DFT results

r2SCAN+U gives CaCoRuO6 in P312 an oxygen electric field gradient (Vzz) of -4.05 ×10²¹ V/m², a quadrupole asymmetry parameter for oxygen of 0.68, a modulus of the oxygen nuclear quadrupole coupling e²Qq/h of 2.51 MHz and a frequency of the uppermost O NQR line of 0.699 MHz.
r²SCAN gives InZrF5 in P21/c an indium electric field gradient (Vzz) of -1.83 ×10²¹ V/m², a quadrupole asymmetry parameter for indium of 0.18, a modulus of the indium nuclear quadrupole coupling e²Qq/h of 34.2 MHz, a frequency of the uppermost In NQR line of 5.68 MHz, a zirconium electric field gradient (Vzz) of -6.32 ×10²¹ V/m² and a quadrupole asymmetry parameter for zirconium of 0.46.